r²SCAN predicts that CaGeF$_6$ (Fm-3m, no. 225) has a total spin moment per formula unit of 0.00 μB. HSE06 gives ZnMn$_2$WN$_4$ (Pmn2$_1$, no. 31) a magnetic moment per formula unit of 0.00 μB. LDA predicts that V$_3$Fe$_2$ (P4/mmm, no. 123) has a total spin moment per formula unit of 1.18 μB. HSE06 predicts that HfV$_4$O$_6$ (Pnma, no. 62) has a net magnetic moment of 0.00 μB per formula unit. r²SCAN gives NbNiB$_3$ (Cmcm, no. 63) (remark: the magnetic order is undecided) a magnetic moment of 0.19 μB/formula unit. HSE06 gives Sc2Se3 (Fddd) a magnetic moment of 0.00 μB per formula unit. PBE+U gives BaSr$_2$V$_2$O$_8$ (R-3m, no. 166) a net magnetic moment of 0.00 μB per formula unit. r2SCAN+U predicts that perovskite NdMnO$_3$ (remark: 4f moments left out) has a M$_{tot}$ of 4.0 μB per formula unit. HSE06+D3 predicts that GeTeSe (P2$_1$/m, no. 11) has a magnetic moment of 0.00 μB per formula unit. r2SCAN+rVV10 predicts that VS$_2$ (P31m, no. 157) (remark: the magnetic order is undecided) has a M$_{tot}$ of 1.00 μB per formula unit. r²SCAN gives Mg$_5$Hf$_3$N$_2$ (P-3m1, no. 164) a total magnetic moment of 0.00 μB per formula unit. PBEsol+SOC predicts that Cr$_2$NiZn (P4/mmm, no. 123) has a net magnetic moment of 0.00 μB/formula unit. PBEsol gives LuMgTi$_4$Co$_6$ (I4/mmm, no. 139) a magnetic moment of 0.21 μB per formula unit. optB86b-vdW predicts that IrTe$_2$Br (Cmcm, no. 63) has a magnetic moment of 0.00 μB per formula unit. r²SCAN predicts that CrAl$_{10}$ (Fd-3m, no. 227) has a net magnetic moment of 1.14 μB/formula unit. r²SCAN predicts that KYF$_4$ (P4/mmm, no. 123) has a total spin moment per formula unit of 0.00 μB. optB86b-vdW gives HfVO$_4$ (I4$_1$md, no. 109) a total magnetic moment per formula unit of 1.00 μB. PBEsol+SOC gives Cu$_2$MnSiS$_3$Se (Cm, no. 8) (remark: another spin order may be lower) a net moment of 5.00 μB/formula unit. r²SCAN gives EuRhSiH (P4/nmm) a magnetic moment per formula unit of 6.8 μB. HSE06 predicts that KPbIO6 (P312) has a magnetic moment per formula unit of 0.00 μB. r2SCAN+rVV10 predicts that AgCuIn2Te4 (I-42m) has a net moment of 0.00 μB/formula unit. r2SCAN+rVV10 gives Ca$_2$Y$_2$P$_3$ (R-3m, no. 166) a total spin moment per formula unit of 0.00 μB. r²SCAN predicts that PrNiH$_3$ (Cmcm, no. 63) (remark: 4f moments left out) has a net magnetic moment of 0.85 μB per formula unit. r²SCAN predicts that Ni$_2$Sn (P6$_3$/mmc, no. 194) has a magnetic moment of 0.00 μB/formula unit. LDA gives Sc$_5$CoGa$_4$ (P4/mmm, no. 123) a total spin moment of 0.37 μB per formula unit. r²SCAN predicts that La$_2$PdSiO$_6$ (I4mm, no. 107) has a magnetic moment per formula unit of 0.00 μB. HSE06 predicts that PuIn3 (P4/mmm) (remark: not the ground state) has a magnetic moment of 0.00 μB/formula unit. HSEsol predicts that CsKNaSb (P-3m1, no. 164) has a magnetic moment of 0.00 μB/formula unit. r²SCAN predicts that Th$_2$Ti$_2$Sb$_2$O$_3$ (I4/mmm, no. 139) (remark: the magnetic order is undecided) has a net magnetic moment of 0.44 μB/formula unit. r2SCAN+rVV10 gives Ba3Bi2 (Pnma) a magnetic moment of 0.00 μB/formula unit. HSE06 predicts that ZrNbMn4 (P-3m1) (remark: another spin order may be lower) has a magnetic moment per formula unit of 9.60 μB. r2SCAN+rVV10 predicts that CdAl4As4Se (R3m) has a total magnetic moment per formula unit of 0.00 μB.